Task: estimate the r2SCAN result for huntite-type YAl₃B₄O₁₂.
Answer: average linear coefficient of thermal expansion (CTE) at 1000 K 6.6 ppm/K and average linear coefficient of thermal expansion (CTE) at 1300 K 6.8 ppm/K

Task: estimate the r2SCAN result for cubic Ag₄SO₄Te (space group P2₁3, no. 198).
Answer: average linear coefficient of thermal expansion (CTE) at 1000 K 16.7 ppm/K

Q: What does r2SCAN give for tetragonal Pd₄Se (space group P-42₁c, no. 114)?
A: The average linear coefficient of thermal expansion (CTE) at 1000 K is 15.4 ppm/K.

Task: estimate the r2SCAN result for Pd3S (space group Cmcm).
Answer: average linear coefficient of thermal expansion (CTE) at 100 K 7.9 ppm/K, average linear coefficient of thermal expansion (CTE) at 200 K 10.2 ppm/K, average linear coefficient of thermal expansion (CTE) at 300 K 10.9 ppm/K, average linear coefficient of thermal expansion (CTE) at 400 K 11.2 ppm/K, average linear coefficient of thermal expansion (CTE) at 500 K 11.4 ppm/K and average linear coefficient of thermal expansion (CTE) at 700 K 11.6 ppm/K

Task: estimate the r2SCAN result for orthorhombic Ir₂NdB₂ (space group Fddd, no. 70).
Answer: average linear coefficient of thermal expansion (CTE) at 1000 K 7.0 ppm/K and average linear coefficient of thermal expansion (CTE) at 1300 K 7.1 ppm/K

Task: estimate the r2SCAN result for orthorhombic Cu₃Ni (space group Cmmm, no. 65).
Answer: average linear coefficient of thermal expansion (CTE) at 100 K 8.1 ppm/K, average linear coefficient of thermal expansion (CTE) at 200 K 12.2 ppm/K, average linear coefficient of thermal expansion (CTE) at 300 K 13.4 ppm/K, average linear coefficient of thermal expansion (CTE) at 400 K 13.8 ppm/K, average linear coefficient of thermal expansion (CTE) at 500 K 14.1 ppm/K and average linear coefficient of thermal expansion (CTE) at 700 K 14.3 ppm/K

Task: estimate the r2SCAN result for Mg2Ge3O8 (space group C2/m).
Answer: average linear coefficient of thermal expansion (CTE) at 1000 K 8.8 ppm/K

Task: estimate the r2SCAN result for orthorhombic HfO₂ (space group Pca2₁, no. 29).
Answer: average linear coefficient of thermal expansion (CTE) at 100 K 3.0 ppm/K, average linear coefficient of thermal expansion (CTE) at 200 K 5.6 ppm/K, average linear coefficient of thermal expansion (CTE) at 300 K 6.9 ppm/K, average linear coefficient of thermal expansion (CTE) at 400 K 7.6 ppm/K, average linear coefficient of thermal expansion (CTE) at 500 K 8.0 ppm/K and average linear coefficient of thermal expansion (CTE) at 700 K 8.3 ppm/K
When HfO2 (phase not stated) is measured, the linear thermal expansion coefficient is 6.5 10⁻⁶/K.

Task: estimate the r2SCAN result for CrB-type ScSi.
Answer: average linear coefficient of thermal expansion (CTE) at 1000 K 10.7 ppm/K and average linear coefficient of thermal expansion (CTE) at 1300 K 10.9 ppm/K

Q: What does r2SCAN give for orthorhombic Zn₃MgO₄ (space group Pmn2₁, no. 31)?
A: The average linear coefficient of thermal expansion (CTE) at 1300 K is 6.7 ppm/K.

Task: estimate the r2SCAN result for Ca5Ga2N4 (space group Cmce).
Answer: average linear coefficient of thermal expansion (CTE) at 1000 K 12.5 ppm/K and average linear coefficient of thermal expansion (CTE) at 1300 K 12.6 ppm/K

Task: estimate the r2SCAN result for rutile SnO₂.
Answer: average linear coefficient of thermal expansion (CTE) at 100 K 0.7 ppm/K, average linear coefficient of thermal expansion (CTE) at 200 K 2.2 ppm/K, average linear coefficient of thermal expansion (CTE) at 300 K 3.5 ppm/K, average linear coefficient of thermal expansion (CTE) at 400 K 4.2 ppm/K, average linear coefficient of thermal expansion (CTE) at 500 K 4.6 ppm/K and average linear coefficient of thermal expansion (CTE) at 700 K 5.0 ppm/K
Measurements on it find a linear thermal expansion coefficient of 3.4 10⁻⁶/K (298 K).

Task: estimate the r2SCAN+rVV10 result for trigonal Te (space group P3₁21, no. 152).
Answer: average linear coefficient of thermal expansion (CTE) at 100 K 19.4 ppm/K, average linear coefficient of thermal expansion (CTE) at 200 K 20.0 ppm/K, average linear coefficient of thermal expansion (CTE) at 300 K 20.0 ppm/K, average linear coefficient of thermal expansion (CTE) at 400 K 20.0 ppm/K and average linear coefficient of thermal expansion (CTE) at 500 K 20.0 ppm/K
Measurements on it find a linear thermal expansion coefficient of 16.8 10⁻⁶/K (A8, 313 K).